| crystal | method | remark | inverse interface capacitance with frozen ions [m²/F] | added equivalent oxide thickness with frozen ions [Å] |
|---|---|---|---|---|
| NiSi$_2$(110) (Fm$\bar{3}$m) with a CaZrO$_3$(010) (Pnma) overlayer | r2SCAN+rVV10 | an idealized interface; this method failed its lab check | 0.1 | 0.1 |
| FeCo(110) (Pm$\bar{3}$m) with a Lu$_2$O$_3$(110) (Ia$\bar{3}$) overlayer | r2SCAN+rVV10 | an idealized interface; this method failed its lab check | -0.3 | -0.1 |